| formula | symmetry | case | method | remark | result |
|---|---|---|---|---|---|
| ZrGd2O5 | Cmcm, orthorhombic | interstitial fluorine atom (F(i)) | DFT-r2SCAN | with the framework broken | binding energy of one added F atom 1.52 eV |
| Ga3Sr3N5 | P-1, triclinic | - | DFT-HSE06 | - | formation energy -0.62 eV/atom |
| ordered CuSe0.5S0.5 | I-42d, tetragonal | - | DFT-r2SCAN | - | electrons per atom (filled shells, Cu 3d) 9.5; band centre from the Fermi level (filled shells, Cu 3d) -2.70 eV; electrons per atom (filled shells, Se 4p) 4.7; band centre from the Fermi level (filled shells, Se 4p) -3.14 eV; electrons per atom (filled shells, S 3p) 4.9; band centre from the Fermi level (filled shells, S 3p) -3.65 eV |
| ordered K2Se0.5Te0.5 | P4/mmm, tetragonal | - | PET-MAD-S 1.6 (machine-learned potential) | - | bulk modulus 16 GPa |
| MgCsH3 | R-3m, rhombohedral | valence-band holes | r²SCAN with spin–orbit coupling | - | Seebeck coefficient at 300 K (doping 1e+18 per cm³) 647 μV/K; Seebeck coefficient at 300 K (doping 1e+19 per cm³) 449 μV/K; Seebeck coefficient at 300 K (doping 1e+20 per cm³) 256 μV/K; Seebeck coefficient at 300 K (doping 1e+21 per cm³) 93 μV/K |
| ordered Sn0.3Si0.7 | R3m, rhombohedral | with the lattice vectors of Ge3Si7 | DFT-HSE06 | - | density of states within about 0.2 eV of the Fermi level 0.053 states/eV per atom |
| PaNI | R-3m | - | r²SCAN+rVV10 | - | mean Bader basin volume (Pa) 19.4 Å³; mean Bader basin volume (N) 13.4 Å³; mean Bader basin volume (I) 40.3 Å³ |
| Nb4BC2 | Cmcm | - | DFT-r2SCAN | - | plasma frequency 3.03 eV; rms Fermi velocity 3.58 ×10⁵ m/s; resistivity times mean free path 21.0 ×10⁻¹⁶ Ω m²; lowest plasma frequency 2.67 eV; highest plasma frequency 3.56 eV; resistivity times mean free path along best axis 17.1 ×10⁻¹⁶ Ω m² |
| Cd2BaP2 | P-3m1, trigonal | biaxially strained by +1.5% in the (11-20) plane | PET-OMAD-S (machine-learned potential) | - | lowest optical phonon at the zone centre (negative if imaginary) 64.54 cm⁻¹ |
| hexagonal La2O3 | P-3m1, trigonal | interstitial hydrogen atom neighboring an yttrium-for-lanthanum substitution (H(i)–Y(La)) | PBE0 | - | binding energy (positive if they attract) (Y_La(0) + H_i(+1) → Y_La–H_i(+1)) 0.25 eV; binding energy (positive if they attract) (Y_La(0) + H_i(-1) → Y_La–H_i(-1)) 0.10 eV |
| Pt3Tc | I4/mmm, tetragonal | - | DFT-r2SCAN | - | permittivity at 633 nm (ε1) -26; permittivity at 633 nm (ε2) 39 |
| ZnPt4La | Cmmm, orthorhombic | - | DFT-r2SCAN | - | states at the Fermi level per eV per atom of its element (La 5d) 0.32; states at the Fermi level per eV per atom of its element (La 4f) 0.052; states at the Fermi level per eV per atom of its element (Pt 5d) 0.33; states at the Fermi level per eV per atom of its element (Zn 3d) 0.013 |